Computed values

BaPd$_{2}$Ga$_{5}$ in Immm
functional: DFT (r2SCAN)
absorption of a small sphere in water (400 to 700 nm): 19 μm²/μm³
absorption of a small sphere in water (700 to 1350 nm): 3.9 μm²/μm³

MgRh$_{2}$Ga$_{3}$ in Cmmm
functional: DFT (r2SCAN)
absorption of a small sphere in water (400 to 700 nm): 29 μm²/μm³
absorption of a small sphere in water (700 to 1350 nm): 7.7 μm²/μm³

ErNi4As2 in P42/mnm
functional: DFT (r2SCAN)
absorption of a small sphere in water (400 to 700 nm): 21 μm²/μm³
absorption of a small sphere in water (700 to 1350 nm): 6.6 μm²/μm³

HfNiB$_{4}$ in Pbam
functional: DFT (r2SCAN)
absorption of a small sphere in water (400 to 700 nm): 15 μm²/μm³
absorption of a small sphere in water (700 to 1350 nm): 6.4 μm²/μm³

Ca$_{3}$Zn$_{9}$Ge$_{2}$ in Immm
functional: DFT (r2SCAN)
absorption of a small sphere in water (400 to 700 nm): 15 μm²/μm³
absorption of a small sphere in water (700 to 1350 nm): 3.9 μm²/μm³

La$_{6}$Cu$_{5}$Al in Cmmm
functional: DFT (r2SCAN)
absorption of a small sphere in water (400 to 700 nm): 20 μm²/μm³
absorption of a small sphere in water (700 to 1350 nm): 6.1 μm²/μm³

BaRhPdBi$_{2}$ in P2$_{1}$/m
functional: r²SCAN+rVV10
absorption of a small sphere in water (400 to 700 nm): 26 μm²/μm³
absorption of a small sphere in water (700 to 1350 nm): 7.4 μm²/μm³

LaMgAg in P-6m2
functional: DFT (r2SCAN)
absorption of a small sphere in water (400 to 700 nm): 27 μm²/μm³
absorption of a small sphere in water (700 to 1350 nm): 3.9 μm²/μm³

HfTi$_{2}$B$_{6}$ in P6/mmm
functional: DFT (r2SCAN)
absorption of a small sphere in water (400 to 700 nm): 15 μm²/μm³
absorption of a small sphere in water (700 to 1350 nm): 4.4 μm²/μm³

Nb4AlC2 in Cmcm
functional: DFT (r2SCAN)
absorption of a small sphere in water (400 to 700 nm): 12 μm²/μm³
absorption of a small sphere in water (700 to 1350 nm): 4.9 μm²/μm³

CaMg$_{3}$Ir in P2$_{1}$/m
functional: DFT (r2SCAN)
absorption of a small sphere in water (400 to 700 nm): 23 μm²/μm³
absorption of a small sphere in water (700 to 1350 nm): 4.4 μm²/μm³

La$_{2}$ZnSi$_{3}$ in Fmmm
functional: DFT (r2SCAN)
absorption of a small sphere in water (400 to 700 nm): 16 μm²/μm³
absorption of a small sphere in water (700 to 1350 nm): 5.6 μm²/μm³

AuSbSe in Pm
functional: DFT (r2SCAN)
absorption of a small sphere in water (400 to 700 nm): 12 μm²/μm³
absorption of a small sphere in water (700 to 1350 nm): 3.3 μm²/μm³

V$_{6}$MoAl in Amm2
functional: DFT (r2SCAN)
absorption of a small sphere in water (400 to 700 nm): 10 μm²/μm³
absorption of a small sphere in water (700 to 1350 nm): 3.6 μm²/μm³

Au$_{6}$SnSb in I4/mmm
functional: DFT (r2SCAN)
absorption of a small sphere in water (400 to 700 nm): 13 μm²/μm³
absorption of a small sphere in water (700 to 1350 nm): 3.3 μm²/μm³

Cu5InSi in P4/mmm
functional: DFT (r2SCAN)
absorption of a small sphere in water (400 to 700 nm): 24 μm²/μm³
absorption of a small sphere in water (700 to 1350 nm): 3.1 μm²/μm³

Ba$_{3}$Au$_{2}$Ga$_{2}$ in Immm
functional: DFT (r2SCAN)
absorption of a small sphere in water (400 to 700 nm): 28 μm²/μm³
absorption of a small sphere in water (700 to 1350 nm): 6.6 μm²/μm³

Pr$_{3}$Tl$_{5}$ in Cmcm
functional: DFT (r2SCAN)
absorption of a small sphere in water (400 to 700 nm): 14 μm²/μm³
absorption of a small sphere in water (700 to 1350 nm): 4.8 μm²/μm³

Sc$_{2}$NiRh in Fm$\bar{3}$m
functional: DFT (r2SCAN)
absorption of a small sphere in water (400 to 700 nm): 21 μm²/μm³
absorption of a small sphere in water (700 to 1350 nm): 8.1 μm²/μm³

Sr$_{2}$Ir$_{2}$GaSi in P4mm
functional: DFT (r2SCAN)
absorption of a small sphere in water (400 to 700 nm): 22 μm²/μm³
absorption of a small sphere in water (700 to 1350 nm): 4.7 μm²/μm³

Pd$_{12}$Zn$_{3}$As in P4/mmm
functional: DFT (r2SCAN)
absorption of a small sphere in water (400 to 700 nm): 14 μm²/μm³
absorption of a small sphere in water (700 to 1350 nm): 4.2 μm²/μm³

GdNiP in P63/mmc
functional: DFT (r2SCAN)
absorption of a small sphere in water (400 to 700 nm): 19 μm²/μm³
absorption of a small sphere in water (700 to 1350 nm): 6.8 μm²/μm³

Ti$_{3}$Ru$_{4}$Ge in Pmmm
functional: DFT (r2SCAN)
absorption of a small sphere in water (400 to 700 nm): 6.2 μm²/μm³
absorption of a small sphere in water (700 to 1350 nm): 1.8 μm²/μm³

BaPd2Ge2 in I4/mmm
functional: DFT (r2SCAN)
absorption of a small sphere in water (400 to 700 nm): 31 μm²/μm³
absorption of a small sphere in water (700 to 1350 nm): 7.6 μm²/μm³